| Crystal | Symmetry | System | Theory | Remark | Distance from tellurium to the furthest atom in its first coordination sphere [Å] |
|---|---|---|---|---|---|
| ZnCdMg2Te4 | Cm | -0.5% [001] uniaxial strain | HSE | - | 2.839 |
| TeSe3O | P1 | - | HSE | doubtful: two programs disagree under PBEsol | 2.663 |